{"compound": "Pd3Zn", "space_group": "Pm-3m", "method": "PBEsol", "cell volume [Å³]": 56.84, "number of formula units Z": 1}